formula & symmetry & functional & remark & calculated band gap [eV] \\
\hline
CsTmZrSe4 & P-1 & HSE & 4f levels left out & 2.0 \\
CrTi2S6 & C2/m & HSE & - & 0.0 \\
TaCl3 & C2/m & r²SCANh & - & 1.3 \\
SrCa5Br12 & C2/m & HSE & - & 5.8 \\